Calculated properties

When orthorhombic Y2Zn3In3 in Pmmm is calculated with DFT (r2SCAN), the small-sphere absorption in water over the 400–700 nm range is 13 μm²/μm³ and the small-sphere absorption in water over the 700–1350 nm range is 3.9 μm²/μm³.

We ran DFT (r2SCAN) on orthorhombic Ti3BiN in Cmcm and found that its small-sphere absorption in water over the 400–700 nm range is 15 μm²/μm³ and its small-sphere absorption in water over the 700–1350 nm range is 5.5 μm²/μm³.

We ran DFT (r2SCAN) on Ta2C in Pnma and found that its small-sphere absorption in water over the 400–700 nm range is 12 μm²/μm³ and its small-sphere absorption in water over the 700–1350 nm range is 4.2 μm²/μm³.

When Ba2NiRuO6 in Fm-3m is calculated with r2SCAN+U, the small-sphere absorption in water over the 400–700 nm range is 17 μm²/μm³ and the small-sphere absorption in water over the 700–1350 nm range is 1.6 μm²/μm³.